First-principles data

At the r²SCAN+rVV10 with HSE06 band edges level, Ibam SiSe2(010) on R-3m CuFeO2(01-12) shows a valence band offset E_v(SiSe2) − E_v(CuFeO2) of -0.97 eV and a conduction band offset E_c(SiSe2) − E_c(CuFeO2) of -0.03 eV.

At the r²SCAN level, Ca2IrGa2 (C2/c, no. 15) shows a resistivity × MFP, worst axis of 25.7 ×10⁻¹⁶ Ω m².

At the r²SCAN+rVV10 shifted to the HSE06 gap level, KNaSrCl4 (Imma, no. 74) shows a RI (long-wavelength limit) of 1.58, a high-frequency dielectric constant of 2.50, a real part of the complex refractive index at 589 nm of 1.60, an optical birefringence (λ → ∞) of 0.015, a birefringence Δn at 589 nm of 0.016 and an Abbe no. of 48.

At the r²SCAN level, Y4TiCo5 (P4/mmm, no. 123) shows a reflectance (λ = 450 nm) of 50 %, a reflectance (λ = 550 nm) of 50 %, a reflectance (λ = 633 nm) of 51 % and a reflectance (λ = 650 nm) of 50 %.

At the evGW0 from r²SCAN level, Cd3SiO4F2 (Pnma, no. 62) shows a minimum vertical QP gap in eigenvalue-only self-consistent GW with fixed W (evGW0) of 4.87 eV.

According to r²SCAN+rVV10, glassy Hf0.75Sr0.25O1.75 (remark: a learned potential made the glass) has a mass density ρ_m of 8.15 g/cm3.

At the r²SCAN level, ZnS (P3m1, no. 156) shows a DOS effective mass m_d* of the conduction band of 0.20 m₀, an effective density of states at the conduction band edge at 300 K of 2.3e+18 per cm³, an energy offset of the second conduction band from the first of 0.01 eV, an effective mass of holes of 1.3 m₀, an effective hole mass for density of states calculations of 1.9 m₀ and an effective density of states at the valence band edge at 300 K of 6.3e+19 per cm³. In experiments on ZnS (phase not stated), the hole mass is 0.59 m_e.

At the r²SCAN level, RhZn3 (Pmmn, no. 59) shows a real part of the relative permittivity at 633 nm of -3.0 and an imaginary part of the relative permittivity at 633 nm of 18.

At the r²SCAN level, wurtzite ZnO (P63mc) (-1% uniaxial strain along [11-20]) shows a min. optical phonon freq. at Γ (imag. as negative) of 90.36 cm-1, an average lattice thermal conductivity at 300 K of 49.34 W/(m K), a phonon thermal conductivity perpendicular to the c-axis at 300 K of 47.19 W/(m K), a lattice thermal conductivity parallel to c (300 K) of 53.65 W/(m K) and an average κ_L at 300 K (isotopically pure) of 54.90 W/(m K). Measurements on unstrained ZnO (P63mc) find a thermal conductivity of 54 W/(m K) (single crystal, along c, 300 K). Measurements on unstrained ZnO (wurtzite, P63mc) find a thermal conductivity of 0.54 W/(cm K) (300 K) and a thermal conductivity of 60 W/(m K) (in the basal plane).

At the r²SCAN+D3(BJ) level, C5H9Cl4Hg2NO2 (P1, no. 1) shows a conduction-band effective mass of 1.08 m₀.

At the GGA-PBEsol level, Ni substituting for Si in BaSi2 (P6/mmm) (1 in 24) shows a density of states within about 0.4 eV of the Fermi energy of 0.492 states/eV per atom.

According to r²SCAN, YUO4 (P4/mmm) has a maximum atom-resolved spin moment of 0.960 Bohr magnetons.

At the PET-OMat-S (machine-learned potential) level, SrLi2SiTe4 (I222, no. 23) shows a min. optical phonon freq. at Γ (imag. as negative) of 42.37 cm-1.

According to optB88-vdW, CeOs4P12 (Im-3, no. 204) has an elastic stiffness c33 of 332 GPa, an elastic stiffness c44 of 115 GPa and an elastic stiffness c66 of 115 GPa.

According to r²SCAN+rVV10, HgC10N2H8Br2 (Cmmm) has an effective mass of electrons along the crystallographic c axis of 1.7 m₀, a m_e* along a of 2.3 m₀ and a m_e* along b of 35 m₀.

According to r²SCAN, the (21-31) face of La2PtSi3 (P6/mmm, no. 191) has a surface formation energy of 1.33 J/m2.